a learned potential, harmonic, at constant volume, without any electrons' part, on a structure that the potential relaxed and DFT didn't gives Ni2Hf3Si3 (Cmcm) a harmonic vibrational heat capacity at T = 298 K using a machine-learning force field (MLFF) of 178.4 J/(mol K).
PET-OMat, harmonic, at constant volume, on a structure that the potential relaxed and DFT didn't gives CoSr4N3 (I4/mmm) a harmonic vibrational heat capacity at T = 298 K using a machine-learning force field (MLFF) of 177.6 J/(mol K).
a learned potential, harmonic, at constant volume, without any electrons' part, on a structure that the potential relaxed and DFT didn't predicts that CuPt9CsSiAs2 (Amm2) has a harmonic vibrational heat capacity at T = 298 K using a machine-learning force field (MLFF) of 332 J/(mol K).
PET-MAD, harmonic, at constant volume, on a structure that the potential relaxed and DFT didn't gives Pd8Si (Cmcm) a harmonic vibrational heat capacity at T = 298 K using a machine-learning force field (MLFF) of 212.4 J/(mol K).
a learned potential, harmonic, at constant volume, on a structure that the potential relaxed and DFT didn't predicts that TaP (P-6m2) has a harmonic vibrational heat capacity at T = 298 K using a machine-learning force field (MLFF) of 43.0 J/(mol K).
PET-MAD, harmonic, at constant volume, on a structure that the potential relaxed and DFT didn't gives Pd3B2 (Pmn21) a harmonic vibrational heat capacity at T = 298 K using a machine-learning force field (MLFF) of 102.0 J/(mol K).
PET-OMat, harmonic, at constant volume, on a structure that the potential relaxed and DFT didn't gives Cu2AgSbO4 (Pm) a harmonic vibrational heat capacity at T = 298 K using a machine-learning force field (MLFF) of 162.4 J/(mol K).
PET-MAD, harmonic, at constant volume, on a structure that the potential relaxed and DFT didn't predicts that Sc3Ge2 (Cmme) has a harmonic vibrational heat capacity at T = 298 K using a machine-learning force field (MLFF) of 116.5 J/(mol K).
PET-MAD, harmonic, at constant volume, on a structure that the potential relaxed and DFT didn't predicts that GaIn2Hf3 (P4/mmm) has a harmonic vibrational heat capacity at T = 298 K using a machine-learning force field (MLFF) of 145.2 J/(mol K).
a learned potential, harmonic, at constant volume, without any electrons' part, on a structure that the potential relaxed and DFT didn't gives ZrCuNa2O4 (C2/m) a harmonic vibrational heat capacity at T = 298 K using a machine-learning force field (MLFF) of 162.4 J/(mol K).
PET-MAD, harmonic, at constant volume, on a structure that the potential relaxed and DFT didn't predicts that Ru3Te5 (Cmc21) has a harmonic vibrational heat capacity at T = 298 K using a machine-learning force field (MLFF) of 190.4 J/(mol K).
a learned potential, harmonic, at constant volume, without any electrons' part, on a structure that the potential relaxed and DFT didn't predicts that BaSr2Sc2O5I2 (I4/mmm) has a harmonic vibrational heat capacity at T = 298 K using a machine-learning force field (MLFF) of 257 J/(mol K).
a learned potential, harmonic, at constant volume, without any electrons' part, on a structure that the potential relaxed and DFT didn't predicts that NbKS5 (P21/c) has a harmonic vibrational heat capacity at T = 298 K using a machine-learning force field (MLFF) of 154.7 J/(mol K).
PET-MAD, harmonic, at constant volume, on a structure that the potential relaxed and DFT didn't predicts that Ge3Sb4 (P21/m) has a harmonic vibrational heat capacity at T = 298 K using a machine-learning force field (MLFF) of 166.6 J/(mol K).
PET-MAD, harmonic, at constant volume, on a structure that the potential relaxed and DFT didn't predicts that ZnHfP (P3m1) has a harmonic vibrational heat capacity at T = 298 K using a machine-learning force field (MLFF) of 68.4 J/(mol K).
PET-OMat, harmonic, at constant volume, on a structure that the potential relaxed and DFT didn't gives YV5Co3 (Pmm2) a harmonic vibrational heat capacity at T = 298 K using a machine-learning force field (MLFF) of 207.0 J/(mol K).
a learned potential, harmonic, at constant volume, without any electrons' part, on a structure that the potential relaxed and DFT didn't gives Zn3Li4S5 (P-4m2) a harmonic vibrational heat capacity at T = 298 K using a machine-learning force field (MLFF) of 257 J/(mol K).
a learned potential, harmonic, at constant volume, without any electrons' part, on a structure that the potential relaxed and DFT didn't gives ordered Na4.5Li1.5Fe3P4O16 (R3) a harmonic vibrational heat capacity at T = 298 K using a machine-learning force field (MLFF) of 508 J/(mol K).
a learned potential, harmonic, at constant volume, without any electrons' part, on a structure that the potential relaxed and DFT didn't gives CoNa2GeO4 (Pmn21) a harmonic vibrational heat capacity at T = 298 K using a machine-learning force field (MLFF) of 154.4 J/(mol K).
a learned potential, harmonic, at constant volume, without any electrons' part, on a structure that the potential relaxed and DFT didn't gives Ti2FeO5 (Cmcm) a harmonic vibrational heat capacity at T = 298 K using a machine-learning force field (MLFF) of 148.8 J/(mol K).
PET-MAD, harmonic, at constant volume, on a structure that the potential relaxed and DFT didn't gives ZnGeO2 (Pca21) a harmonic vibrational heat capacity at T = 298 K using a machine-learning force field (MLFF) of 79.2 J/(mol K).
a learned potential, harmonic, at constant volume, without any electrons' part, on a structure that the potential relaxed and DFT didn't gives Fe2PbO4 (Pnma) a harmonic vibrational heat capacity at T = 298 K using a machine-learning force field (MLFF) of 144.2 J/(mol K).
PET-MAD, harmonic, at constant volume, on a structure that the potential relaxed and DFT didn't predicts that Hf2SiN4 (Pnma) has a harmonic vibrational heat capacity at T = 298 K using a machine-learning force field (MLFF) of 119.7 J/(mol K).
PET-MAD, harmonic, at constant volume, on a structure that the potential relaxed and DFT didn't predicts that Ga2Pt2Te5 (C2/m) has a harmonic vibrational heat capacity at T = 298 K using a machine-learning force field (MLFF) of 216.9 J/(mol K).